r2SCAN gives Si16C15N (010) [Pm, No. 6] (remark: may be polar) a γ_surf of 2.32 J m⁻².